First-principles data

* hexagonal CrAs2 (space group P-6m2, no. 187): ωB97X conventional cell volume (Z = 1) 48.39 Å³, volume per atom 16.13 Å³
* Ga3Al2N3P2 (space group R3m): hybrid DFT (HSE06) volume of the unit cell (hexagonal axes) 430.9 Å³, number of formula units Z 3, volume per atom 14.36 Å³
* tetragonal SrTaIr2Al (space group I-4m2, no. 119): PET-OMat-S (machine-learned potential) conventional cell volume 203.2 Å³, number of formula units Z 2
* AlB2-type NbB2 (space group P6/mmm, no. 191): DFT (r2SCAN) cell volume V 27.68 Å³, number of atoms in the cell 3, volume per atom 9.226 Å³
* RaAg (space group Pm-3m): DFT (r2SCAN) cell volume V 74.26 Å³, number of atoms in the cell 2
* tetragonal LiZn2InSe4 (space group I-42m, no. 121): vdW-DF2 unit cell volume (Z = 2) 430.8 Å³
* CrTiO3 (space group P-1): r2SCAN+U volume of the unit cell (Z = 2) 102.5 Å³, volume per atom 10.25 Å³
* trigonal Sn3Mo4Te8Cl6 (space group P312, no. 149): r2SCAN+rVV10 unit cell volume (Z = 1) 607.7 Å³
* tetragonal BaTi2Rh2 (space group I4/mmm, no. 139): DFT (r2SCAN) conventional cell volume (Z = 2) 221.0 Å³, volume per atom 22.10 Å³
* chalcopyrite AgFeSe2 (space group I-42d, no. 122): vdW-DF-cx volume of the conventional unit cell (Z = 4) 368.5 Å³
* tetragonal Zr4PdGa (space group I422, no. 97): DFT (r2SCAN) cell volume V 242.6 Å³, number of formula units Z 2
* tetragonal Pb2ZrTiO6 (space group P4/mmm, no. 123): DFT-PBEsol unit-cell volume (10 atoms) 131.2 Å³
* orthorhombic Ca2ZrSnO6 (space group Pmm2, no. 25): rigid-ion Morse (force field) cell volume V (10 atoms) 136.5 Å³
* SrCu2O2 (space group I41/amd): PET-OMAD-S (machine-learned potential) cell volume V 284.9 Å³, number of formula units Z 4
* tetragonal Y2Zn2In (space group P4/mbm, no. 127): DFT (r2SCAN) unit-cell volume (10 atoms) 226.8 Å³, volume per atom 22.68 Å³
* monoclinic ZnMoO2 (space group C2/m, no. 12): hybrid DFT (HSE06) unit cell volume (16 atoms) 183.5 Å³, volume per atom 11.47 Å³
* orthorhombic SrCaGe2 (space group Amm2, no. 38): hybrid DFT (HSE06) unit-cell volume 215.9 Å³, number of formula units Z 2, volume per atom 26.99 Å³
* AlGa3N3Sb (space group Cm): BEEF-vdW unit cell volume 281.5 Å³, number of formula units Z 2
* trigonal CdS (space group P3221, no. 154): rev-vdW-DF2 cell volume 132.2 Å³, number of atoms in the cell 6, volume per atom 22.03 Å³
* trigonal Ca2H2O (space group P-3m1, no. 164): HSE06+D3 volume of the conventional unit cell 62.55 Å³, number of formula units Z 1
* orthorhombic MgAlInSe4 (space group Imma, no. 74): PET-OMAD-S (machine-learned potential) volume of the unit cell (Z = 4) 667.3 Å³
* trigonal CdSiTeO6 (space group P312, no. 149): r2SCAN0 volume of the unit cell 100.6 Å³, number of atoms in the cell 9, volume per atom 11.17 Å³
* zinc-blende CdSe (space group F-43m, no. 216): DFT-PBE volume of the unit cell (Z = 4) 238.6 Å³, volume per atom 29.82 Å³
* tetragonal Mg4NbRh5 (space group P4/mmm, no. 123): DFT (r2SCAN) volume of the unit cell (Z = 1) 151.3 Å³